[r2SCAN] Ba3GaO4F (I4/mcm): electric field gradient (EFG) Vzz at gallium nuclei = -3.64 ×10²¹ V/m², electric field gradient asymmetry η at the gallium nucleus = 0.00, magnitude of CQ(Ga) = 15.1 MHz, Ga NQR frequency ν_NQR (highest line) = 7.53 MHz, electric field gradient (EFG) Vzz at oxygen nuclei = 4.76 ×10²¹ V/m², electric field gradient asymmetry η at the oxygen nucleus = 0.54
[r2SCAN] La3Pd2Ge7 (lanthanum palladium germanide) (P2/m): colour parameter L* = 80, a* (CIELAB colour) = 1, b* (CIELAB color) = 3, CIELAB chroma = 4
[r2SCAN] IrAlSi (iridium aluminum silicide) (F-43m): D_calc = 8.65 g/cm^3, ΔE vs. competing phases = 66 meV/atom, cohesive energy of the solid = 5.79 eV atom⁻¹, Fermi-level density of states = 0.52 per eV per atom
[r2SCAN+rVV10] Cr(110) on KCl(001) (rock salt structure) (remark: this method failed a lab check: a work of adhesion's change between two substrates): W_sep = 0.420 J/m2, work of adhesion (lesser of the work of separation and twice the metal surface energy) = 0.419 J/m2, Young contact angle θY = 150 °
[r2SCAN with HSE06 band edges] NaCaSiO3(OH) (P21), v_Ca center, at the chemical potential limit most favorable to the defect: formation energy ΔEf with the Fermi level at the center of the bandgap = 1.62 eV
[r2SCAN+rVV10] InCr3VTe8 (indium chromium vanadium telluride) (R3m): Cr-projected spin moment magnitude from a calculation with spin-orbit coupling = 3.12 Bohr magnetons, V-projected spin moment magnitude from a calculation with spin-orbit coupling = 2.01 Bohr magnetons, Te-projected spin moment magnitude from a calculation with spin-orbit coupling = 0.18 Bohr magnetons, net spin magnetic moment including spin–orbit interaction = 10.18 μB per formula unit
[r2SCAN] NaYF4 (P4/mmm): valence-band hole effective mass within the ab plane = 1.9 m0, m*h,∥c = 20 m0
[MACE-MPA-0 (machine-learned potential)] BaMgPd2 intermetallic (R-3m): wavenumber of the lowest-lying optical phonon at the Brillouin zone centre (negative if imaginary) = 53.19 cm-1
[r2SCAN with HSE06 band edges] TaPd3 on β-Ga2O3(100) (remark: this method failed its lab check): electron injection barrier = 0.62 eV, hole injection barrier = 3.56 eV
[r2SCAN] SiO2 (0 0 1) surface (P212121): surface energy = 2.10 J/m2 [measured: SiO2 (phase not stated): mean surface energy = 0.287 J/m² (surface free energy in vacuo)]
[r2SCAN] Mg3RhAg2 intermetallic (P4/mmm): real part of the dielectric function at 633 nm = -15, ε2 at 633 nm = 11
[r2SCAN+rVV10] Cs3AlTe3 (cesium aluminum telluride) (P21/c), (0 1 0) surface plane, top layer Cs, then Te: Δz of surface Cs (positive away from the slab center) = -0.13 angstrom
[r2SCAN] ZrMnFeSi2 (I-4m2): shear modulus μ = 79.8 GPa, elastic modulus (E) = 200 GPa, Poisson coefficient = 0.25, D_calc = 5.96 g/cm^3, K = 136 GPa, universal anisotropy index A^U = 1.4
[r2SCAN] amorphous Zr0.9Al0.1O1.95 on AlGaAs2 (remark: a learned potential made the glass; this method failed its lab check): dielectric film density = 5.057 g/cm^3, ε∞ of the gate dielectric = 4.309
[r2SCAN] LaSc2 intermetallic (R-3m): bulk modulus B0 = 40 GPa
[HSE06] CaAgAs (calcium silver arsenide) (P63mc): calculated min. direct gap = 0.764 eV
[r2SCAN+U+rVV10] Cs2CaFeI6 (cesium calcium iron iodide) (C2/m): formation energy from the elements = -1.42 eV atom⁻¹
[PBEsol+D3] Ga2SbAs (Ima2) (remark: doubtful: it includes the strain energy of another functional's geometry): formation energy from the elements = -0.10 eV atom⁻¹
[HSE06 + spin-orbit coupling] PbC4NH5S2 (P-1), free holes: maximum S²σ/τ at 300 K = 15 ×10¹⁰ W/(m K² s), maximum S²σ/τ at 600 K = 30 ×10¹⁰ W/(m K² s), maximum S²σ/τ at 900 K = 38 ×10¹⁰ W/(m K² s)
[r2SCAN] AgAuZnGa intermetallic (F-43m): avg. Bader charge (Ag) = -0.10 e, avg. Bader charge (Au) = -0.83 e, avg. Bader charge (Zn) = 0.50 e, avg. Bader charge (Ga) = 0.43 e
[HSE06 + spin-orbit coupling] NiRhAs (P4/nmm): undoped Seebeck coefficient at 300 K = -5 μV/K, undoped Seebeck coefficient at 600 K = -11 μV/K, undoped Seebeck coefficient at 900 K = -15 μV/K
[r2SCAN+rVV10] TiSi2(111) (Fddd)/CsCl-type YAg(110): W_sep = 2.51 J/m2, minimum interfacial distance = 2.50 angstrom, CPD = 1.19 eV
[r2SCAN+rVV10] D022 Pd3In, +3.6% shear, axes [100] and [001]: optical reflectance for 589 nm light = 62.68 %, refractive index n (λ = 589 nm) = 2.435, 589 nm extinction coefficient = 3.781, refractive index n (λ = 193 nm) = 1.343, 193 nm extinction coefficient = 1.442
[r2SCAN] Zn5Al (P4/mmm): interband ε2 at 0.5 eV = 192, interband ε2 at 0.75 eV = 111, interband ε2 at 1 eV = 40, interband ε2 at 1.25 eV = 19, interband ε2 at 1.5 eV = 9.8, interband ε2 at 2 eV = 6.5